DFT results

DFT-r2SCAN gives In8Bi [I4/mmm] a width of the energy range where the principal components of Re ε differ in sign of 0.00 eV and a ⟨ε_2^inter⟩ (800–2500 nm) of 63.